{"formula": "NaC2S2", "sg": "C2/m", "xc": "r2SCAN", "cell volume (Z = 4) [Å³]": 439.5, "volume per atom [Å³]": 21.98}
{"formula": "Na2AuSb", "sg": "Cmcm", "xc": "r²SCAN+rVV10", "cell volume [Å³]": 401.1, "number of formula units Z": 4}